La3BiS6 (P2_1/m) / r2SCAN / conventional cell volume (20 atoms) 498.0 Å³ / volume per atom 24.90 Å³
HfSnO4 (Cmmm) / PBE / unit cell volume 152.0 Å³ / number of formula units Z 2
CrAu3 (Pm-3m) / OFR2 (remark: not the ground state) / unit cell volume (4 atoms) 66.79 Å³
CuPt-ordered In0.5Ga0.5P (R3m) / MACE-MPA-0 (machine-learned potential) / volume of the conventional unit cell (hexagonal axes) 286.6 Å³ / number of atoms in the cell 12
Sc4Mo3 (R-3) / revTPSS / cell volume (hexagonal axes, 42 atoms) 793.8 Å³ / volume per atom 18.90 Å³
Sr2LiAgIn4Sn2 (Amm2) / HSE03 / volume of the unit cell 543.5 Å³ / number of atoms in the cell 20
Hg5Se4Te (R3m) / PBEsol / unit cell volume (hexagonal axes, 30 atoms) 903.0 Å³
Rb2TiF6 (P63mc) / r2SCAN / unit cell volume 299.9 Å³ / number of formula units Z 2 / volume per atom 16.66 Å³
TlPbOF (P4/nmm) / r2SCAN+rVV10 / unit cell volume (Z = 2) 169.4 Å³
MgCd4SeTe4 (Imm2) / PBEsol / conventional cell volume (20 atoms) 654.6 Å³
Mg24HgZn7O32 (P4/mmm) / HSEsol / unit-cell volume (64 atoms) 599.7 Å³
clinopyroxene LiFeSi2O6 (C2/c) / PBEsol (remark: not the ground state) / volume of the conventional unit cell (Z = 4) 421.3 Å³
Co6PtPd (P4/mmm) / PBEsol / conventional cell volume 93.10 Å³ / number of atoms in the cell 8
GdZrN2 (R-3m) / PBE / unit cell volume (hexagonal axes) 162.2 Å³ / number of formula units Z 3 / volume per atom 13.52 Å³
ScZr5ZnSb (Immm) / r2SCAN+rVV10 / unit-cell volume (16 atoms) 336.3 Å³
Sr2SBr2 (R-3m) / LDA / unit cell volume (hexagonal axes) 443.4 Å³ / number of formula units Z 3 / volume per atom 29.56 Å³
In2Ga2P3As (Cmm2) / PET-OMAD-S (machine-learned potential) / volume of the conventional unit cell 373.1 Å³ / number of atoms in the cell 16
CdZnSi2O6 (R3) / PET-OMat-S (machine-learned potential) / volume of the conventional unit cell (hexagonal axes, 30 atoms) 320.5 Å³
HgTe (Pnnm) / r2SCAN+rVV10 / unit cell volume 264.7 Å³ / number of atoms in the cell 8
RbFeSe2 (C2/c) / r2SCAN / volume of the unit cell (Z = 4) 484.2 Å³ / volume per atom 30.26 Å³
CaZrSi2 (Amm2) / r2SCAN / volume of the conventional unit cell 160.4 Å³ / number of formula units Z 2 / volume per atom 20.05 Å³
Zn2Y2Cu2As3P (Cm) / HSE06 / cell volume 385.0 Å³ / number of atoms in the cell 20 / volume per atom 19.25 Å³
Pt4Ag (I4/m) / HSE06 / unit cell volume (Z = 2) 155.6 Å³
MgCd2ZnTe4 (Pm) / r2SCAN / unit cell volume 265.1 Å³ / number of formula units Z 1 / volume per atom 33.14 Å³
Al5P2Sb3 (I-4m2) / PBEsol / cell volume V (20 atoms) 507.3 Å³ / volume per atom 25.37 Å³
Rb2SiSe3 (C2/m) / r2SCAN+rVV10 / volume of the conventional unit cell 784.1 Å³ / number of formula units Z 4 / volume per atom 32.67 Å³
Mg4MnSe4Te (I-4) / r2SCAN / volume of the conventional unit cell 548.9 Å³ / number of formula units Z 2
CsCdInBr2Cl4 (C2) / PET-OMat-S (machine-learned potential) / cell volume (Z = 2) 665.0 Å³
RhNiAl2 (P4/mmm) / PBE / conventional cell volume (Z = 1) 51.43 Å³ / volume per atom 12.86 Å³
K2TlAsBr6 (R3) / r2SCAN / cell volume (hexagonal axes) 1089 Å³ / number of formula units Z 3
ZnPb4SSe4 (Imm2) / PBEsol / volume of the conventional unit cell 516.0 Å³ / number of formula units Z 2
TaC (P-62m) / PET-OMAD-S (machine-learned potential) / cell volume V 71.85 Å³ / number of atoms in the cell 6 / volume per atom 11.97 Å³